- MnAu2Zn3 in Cmmm: DFT (r2SCAN) volume of the unit cell (Z = 2) 182.3 Å³
- CaCuSSe2Y in Cmcm: DFT (r2SCAN) volume of the unit cell 529.9 Å³, number of formula units Z 4, volume per atom 22.08 Å³
- Fe3Si in Fm-3m: DFT (r2SCAN) (remark: doubtful) unit-cell volume (Z = 4) 177.9 Å³
- ClNa: DFT-LDA unit cell volume 163.2 Å³, number of atoms in the cell 8
- NaBaSrO6At in F-43m: DFT (PBEsol) unit cell volume 587.1 Å³, number of formula units Z 4
- AuCdSn in F-43m: DFT (r2SCAN) unit cell volume 281.9 Å³, number of formula units Z 4, volume per atom 23.49 Å³
- AgO6V2 in P-1: r2SCAN+U unit cell volume 104.4 Å³, number of atoms in the cell 9
- As4Ga10N5P in Pm: DFT (PBE) unit cell volume (Z = 1) 341.9 Å³
- GeLaRu in P4/nmm: DFT (r2SCAN) unit cell volume 133.2 Å³, number of formula units Z 2
- CHfTi2 in Cmmm: DFT (r2SCAN) volume of the unit cell 124.9 Å³, number of formula units Z 2
- N2NbTi in P-6m2: DFT (PBEsol) cell volume (4 atoms) 39.56 Å³, volume per atom 9.890 Å³
- Pd15Sn4Sb in P4/mmm: DFT (r2SCAN) volume of the conventional unit cell (Z = 1) 321.2 Å³
- Y(HSO4)3·H2O in P-1: DFT (r2SCAN) unit cell volume 492.4 Å³, number of formula units Z 2
- Co2FeSn3 in Cmmm: HSE12s (remark: not the ground state; doubtful) conventional cell volume 239.8 Å³, number of atoms in the cell 12
- CoGe6NiRu in P3m1: DFT (PBE) volume of the conventional unit cell 145.5 Å³, number of formula units Z 1
- Fe3Ge2Mn in Amm2: DFT (r2SCAN) unit cell volume (36 atoms) 461.2 Å³, volume per atom 12.81 Å³